DFT (r2SCAN) run on orthorhombic CaHfO3 in Pnma, no. 62 finished: Ca rms displacement from equilibrium along a, ⟨u_a²⟩^(1/2), at 298 K = 0.079 angstrom, rms vibrational amplitude of Ca in the b direction at 298 K = 0.090 angstrom, u_rms,∥c(Ca, 298 K) = 0.081 angstrom, Hf rms displacement from equilibrium along a, ⟨u_a²⟩^(1/2), at 298 K = 0.054 angstrom, rms vibrational amplitude of Hf in the b direction at 298 K = 0.055 angstrom, u_rms,∥c(Hf, 298 K) = 0.056 angstrom
DFT (r2SCAN) run on Ca3Cr3N5 in P-1, no. 2 finished: N rms displacement from equilibrium along a, ⟨u_a²⟩^(1/2), at 298 K = 0.095 angstrom, rms vibrational amplitude of N in the b direction at 298 K = 0.100 angstrom, u_rms,∥c(N, 298 K) = 0.094 angstrom
r²SCAN+rVV10 run on C4H3AgN2O in P21/c finished: H rms displacement from equilibrium along a, ⟨u_a²⟩^(1/2), at 298 K = 0.201 angstrom, rms vibrational amplitude of H in the b direction at 298 K = 0.186 angstrom, u_rms,∥c(H, 298 K) = 0.178 angstrom
DFT (r2SCAN) run on delta-Y2S3 in P21/m finished: Y rms displacement from equilibrium along a, ⟨u_a²⟩^(1/2), at 298 K = 0.088 angstrom, rms vibrational amplitude of Y in the b direction at 298 K = 0.084 angstrom, u_rms,∥c(Y, 298 K) = 0.092 angstrom, S rms displacement from equilibrium along a, ⟨u_a²⟩^(1/2), at 298 K = 0.089 angstrom, rms vibrational amplitude of S in the b direction at 298 K = 0.089 angstrom, u_rms,∥c(S, 298 K) = 0.091 angstrom